Ga8P2As4BiSb in I-42m, tetragonal by GFN1-xTB (tight binding) → unit cell volume (32 atoms) 821.1 Å³
Pt2CoZr in I4/mmm, tetragonal by PBEsol → unit cell volume (Z = 2) 120.6 Å³, volume per atom 15.08 Å³
C3H6O in P21/c, monoclinic by rVV10 → unit cell volume 325.8 Å³, number of formula units Z 4, volume per atom 8.145 Å³
niobium monophosphide in I41md, tetragonal by r2SCAN → unit cell volume (Z = 4) 127.4 Å³, volume per atom 15.93 Å³
Sr5CaSe6 in P-62m by r2SCAN → unit cell volume (12 atoms) 363.9 Å³, volume per atom 30.32 Å³
zinc orthogermanate in Cmmm, orthorhombic by r2SCAN → unit cell volume (Z = 2) 146.0 Å³
CaBaSi in Pnma, orthorhombic by PET-OMAD-S (machine-learned potential) → unit cell volume (12 atoms) 379.5 Å³, volume per atom 31.62 Å³
Bi2FeBa3O9 in P-3m1, trigonal by r2SCAN → unit cell volume (Z = 1) 223.4 Å³
C2H6TeSBr4 in P-1, triclinic by r²SCAN+rVV10 → unit cell volume 512.7 Å³, number of formula units Z 2, volume per atom 18.31 Å³
Ni3Cu3Co2 in Pm, monoclinic by r2SCAN → unit cell volume (8 atoms) 87.60 Å³, volume per atom 10.95 Å³
WLiNa2O3F3 in R3, rhombohedral by HSE06 → unit cell volume (hexagonal axes) 378.0 Å³, number of formula units Z 3, volume per atom 12.60 Å³
Pt4B3 in C2/c by PBEsol → unit cell volume (28 atoms) 327.4 Å³, volume per atom 11.69 Å³